r2SCAN shifted to the HSE06 gap run on MnY2O2Se2 (space group C2/m, monoclinic) finished: onset of direct absorption at 1 per μm = 3.11 eV, calculated onset above band gap = 0.28 eV, onset of direct absorption at 10 per μm = 3.56 eV, direct absorption at 589 nm = 0.00 per μm, efficiency of an ideal solar cell 0.5 μm thick by direct absorption = 3.5 %
r2SCAN shifted to the HSE06 gap+SOC run on Bi14O36Se5 (space group C2, monoclinic) finished: onset of direct absorption at 1 per μm = 3.77 eV, calculated onset above band gap = 0.30 eV, onset of direct absorption at 10 per μm = 4.22 eV, direct absorption at 589 nm = 0.00 per μm, efficiency of an ideal solar cell 0.5 μm thick by direct absorption = 0.5 %
r2SCAN shifted to the HSE06 gap run on MgBaO2 (space group P4/nmm, tetragonal) finished: onset of direct absorption at 1 per μm = 4.72 eV, calculated onset above band gap = 0.53 eV, onset of direct absorption at 10 per μm = 6.02 eV, direct absorption at 589 nm = 0.00 per μm, efficiency of an ideal solar cell 0.5 μm thick by direct absorption = 0.0 %
r2SCAN shifted to the HSE06 gap run on Al2MgTeO6 (space group C2/c, monoclinic) finished: onset of direct absorption at 1 per μm = 4.58 eV, calculated onset above band gap = 0.06 eV, onset of direct absorption at 10 per μm = 4.84 eV, direct absorption at 589 nm = 0.00 per μm, efficiency of an ideal solar cell 0.5 μm thick by direct absorption = 0.0 %
r2SCAN+rVV10 shifted to the HSE06 gap run on LiNaCsBr3 (space group Cmcm, orthorhombic) finished: onset of direct absorption at 1 per μm = 5.79 eV, calculated onset above band gap = 0.03 eV, onset of direct absorption at 10 per μm = 6.63 eV, direct absorption at 589 nm = 0.00 per μm, efficiency of an ideal solar cell 0.5 μm thick by direct absorption = 0.0 %
r2SCAN shifted to the HSE06 gap run on orthorhombic ScPrO3 (remark: 4f levels left out) finished: onset of direct absorption at 1 per μm = 6.15 eV, calculated onset above band gap = 0.06 eV, onset of direct absorption at 10 per μm = 6.48 eV, direct absorption at 589 nm = 0.00 per μm, efficiency of an ideal solar cell 0.5 μm thick by direct absorption = 0.0 %
r2SCAN+rVV10 shifted to the HSE06 gap run on C9H6O7Sr (space group P-1) finished: onset of direct absorption at 1 per μm = 4.31 eV, calculated onset above band gap = 0.01 eV, onset of direct absorption at 10 per μm = 4.39 eV, direct absorption at 589 nm = 0.00 per μm, efficiency of an ideal solar cell 0.5 μm thick by direct absorption = 0.0 %
r2SCAN shifted to the HSE06 gap run on MgCa2F6 (space group P4_2/mnm, tetragonal) finished: onset of direct absorption at 1 per μm = 9.26 eV, calculated onset above band gap = 0.22 eV, onset of direct absorption at 10 per μm = 9.91 eV, direct absorption at 589 nm = 0.00 per μm, efficiency of an ideal solar cell 0.5 μm thick by direct absorption = 0.0 %
r2SCAN+rVV10 shifted to the HSE06 gap run on C2H5ClZn (space group Pbca, orthorhombic) finished: onset of direct absorption at 1 per μm = 4.87 eV, calculated onset above band gap = 0.09 eV, onset of direct absorption at 10 per μm = 5.23 eV, direct absorption at 589 nm = 0.00 per μm, efficiency of an ideal solar cell 0.5 μm thick by direct absorption = 0.0 %
r2SCAN+rVV10 shifted to the HSE06 gap run on TiK3Cl7 (space group Cm, monoclinic) finished: onset of direct absorption at 1 per μm = 3.20 eV, calculated onset above band gap = 0.02 eV, onset of direct absorption at 10 per μm = 3.36 eV, direct absorption at 589 nm = 0.00 per μm, efficiency of an ideal solar cell 0.5 μm thick by direct absorption = 2.8 %
r2SCAN+rVV10 shifted to the HSE06 gap run on MnNa2Te2 (space group Ibam, orthorhombic) finished: onset of direct absorption at 1 per μm = 3.04 eV, calculated onset above band gap = 0.18 eV, onset of direct absorption at 10 per μm = 3.16 eV, direct absorption at 589 nm = 0.00 per μm, efficiency of an ideal solar cell 0.5 μm thick by direct absorption = 3.9 %
r2SCAN+rVV10 shifted to the HSE06 gap run on C5H5ClN2 (space group P2_1/c, monoclinic) finished: onset of direct absorption at 1 per μm = 3.95 eV, calculated onset above band gap = 0.12 eV, onset of direct absorption at 10 per μm = 4.01 eV, direct absorption at 589 nm = 0.00 per μm, efficiency of an ideal solar cell 0.5 μm thick by direct absorption = 0.1 %